DFT results

- Sr3LaP3 [Pm-3m, cubic]: DFT (r2SCAN) ρ_calc 3.60 g/cm^3, decomposition energy (negative if stable) 194 meV atom⁻¹, cohesive energy Ec 4.04 eV/atom, N(EF) 0.57 per eV per atom
- Tl2CrTiCl6 [C2/m, monoclinic]: DFT (r2SCAN) ρ_calc 4.56 g/cm^3, cohesive energy Ec 3.45 eV/atom
- CsCr2S2F [P4/mmm, tetragonal]: r²SCAN+rVV10 ρ_calc 4.20 g/cm^3, decomposition energy (negative if stable) 246 meV atom⁻¹, cohesive energy Ec 3.93 eV/atom, N(EF) 0.61 per eV per atom
- MgPt(CN)6 [Fm-3m, cubic]: r²SCAN+rVV10 ρ_calc 2.09 g/cm^3, cohesive energy Ec 5.82 eV/atom
- CaSiO2(OH)2 [Fdd2]: r²SCAN+rVV10 ρ_calc 2.88 g/cm^3, decomposition energy (negative if stable) 95 meV atom⁻¹, cohesive energy Ec 5.28 eV/atom; vs observed: CaSiO2(OH)2 (suolunite, Fdd2): density = 2.69 g/cm³ (calculated from X-ray cell)
- Rb2SnAs2 [Ibam, orthorhombic]: DFT (r2SCAN) ρ_calc 3.96 g/cm^3, decomposition energy (negative if stable) -32 meV atom⁻¹, cohesive energy Ec 2.65 eV/atom
- Cs2CrH5 [P4/mmm, tetragonal]: DFT (r2SCAN) ρ_calc 3.21 g/cm^3, decomposition energy (negative if stable) 10 meV atom⁻¹, cohesive energy Ec 2.29 eV/atom
- B3O4Cl [C2]: r²SCAN+rVV10 ρ_calc 2.23 g/cm^3, decomposition energy (negative if stable) 22 meV atom⁻¹, cohesive energy Ec 6.28 eV/atom
- YMg2InTe4 [R3m, rhombohedral]: r²SCAN+rVV10 ρ_calc 4.67 g/cm^3, cohesive energy Ec 3.62 eV/atom
- vacancy-ordered double perovskite Rb2PdCl6: r²SCAN+rVV10 ρ_calc 3.47 g/cm^3, decomposition energy (negative if stable) -80 meV atom⁻¹, cohesive energy Ec 3.05 eV/atom
- HfSiS [P4/nmm, tetragonal]: r²SCAN+rVV10 ρ_calc 8.01 g/cm^3, decomposition energy (negative if stable) -104 meV atom⁻¹, cohesive energy Ec 6.16 eV/atom, N(EF) 0.12 per eV per atom
- La2OsN4 [I4/mmm, tetragonal]: DFT (r2SCAN) ρ_calc 9.00 g/cm^3, decomposition energy (negative if stable) 24 meV atom⁻¹, cohesive energy Ec 5.94 eV/atom, N(EF) 0.33 per eV per atom
- Gd2NiAu [Amm2]: DFT (r2SCAN) ρ_calc 10.47 g/cm^3, decomposition energy (negative if stable) 31 meV atom⁻¹, cohesive energy Ec 4.60 eV/atom, N(EF) 0.70 per eV per atom
- Hf2Ni2H [Amm2, orthorhombic]: DFT (r2SCAN) ρ_calc 12.11 g/cm^3, cohesive energy Ec 5.32 eV/atom, N(EF) 0.437 per eV per atom
- kesterite-type Cu2ZnSiSe4: r²SCAN+rVV10 ρ_calc 5.34 g/cm^3, decomposition energy (negative if stable) -2 meV atom⁻¹, cohesive energy Ec 3.68 eV/atom; vs observed: Cu2ZnSiSe4 (orthorhombic, Pmn21): density = 5.25 g/cm³ (calculated from lattice parameters)
- CaBe2B2O6 [P1, triclinic]: DFT (r2SCAN) ρ_calc 3.13 g/cm^3, decomposition energy (negative if stable) 86 meV atom⁻¹, cohesive energy Ec 6.42 eV/atom
- Ba4PtCd3 [Im-3m, cubic]: r²SCAN+rVV10 ρ_calc 6.67 g/cm^3, decomposition energy (negative if stable) 99 meV atom⁻¹, cohesive energy Ec 2.75 eV/atom, N(EF) 0.73 per eV per atom
- MnNiZn [I4mm, tetragonal]: DFT (r2SCAN) ρ_calc 7.81 g/cm^3, decomposition energy (negative if stable) 19 meV atom⁻¹, cohesive energy Ec 3.33 eV/atom, N(EF) 0.46 per eV per atom
- Rb2ZnCrF6 [P4/mbm, tetragonal]: r²SCAN+U ρ_calc 4.62 g/cm^3
- FeCrO4(OH) [P-1]: DFT (r2SCAN) ρ_calc 3.40 g/cm^3, cohesive energy Ec 4.69 eV/atom
- Li6NBr3 [Fm-3m]: r²SCAN+rVV10 ρ_calc 2.77 g/cm^3, decomposition energy (negative if stable) 61 meV atom⁻¹, cohesive energy Ec 3.07 eV/atom
- TlF3 [Pnma, orthorhombic]: r²SCAN+rVV10 ρ_calc 8.89 g/cm^3, decomposition energy (negative if stable) -236 meV atom⁻¹, cohesive energy Ec 3.32 eV/atom; vs observed: density = 8.65 g/cm³ (298 K)
- MgPtTe2Br2 [P-3m1, trigonal]: r²SCAN+rVV10 ρ_calc 6.27 g/cm^3, decomposition energy (negative if stable) 33 meV atom⁻¹, cohesive energy Ec 3.69 eV/atom
- KSn(OH)3 [R3, rhombohedral]: r²SCAN+rVV10 ρ_calc 2.50 g/cm^3, decomposition energy (negative if stable) 125 meV atom⁻¹, cohesive energy Ec 3.77 eV/atom